NaLiHgSe2 (space group C2/m); r2SCAN+rVV10; calculated least direct gap with spin-orbit coupling 0.98 eV